First-principles data

When Zn₂HgSe₂Te (Cm, #8) (shear strain of +2.25% between the [100] and [010] directions) is calculated with Stillinger-Weber (force field), the lowest optical-branch frequency at the BZ center (negative for an imaginary mode) is 45.43 cm-1. When GeSbCl (P2/m, #10) is calculated with r²SCAN+rVV10, the centre of gravity of the occupied Sb 5p states with respect to the top of the valence band is -2.12 eV, the per-atom electron population of the occupied Cl(3p) states is 5.4 and the centre of gravity of the occupied Cl 3p states with respect to the top of the valence band is -3.32 eV. We ran DFT (r2SCAN) on the (10-11) surface of SnGe3O8 (P3221) and found that its surface ionization potential is 7.61 eV. When CuGeF₆ (P1̄, #2) is calculated with DFT (r2SCAN), the first-neighbor distance r(Ge–F) is 1.76 angstrom and the first-neighbor distance r(Cu–F) is 1.93 angstrom.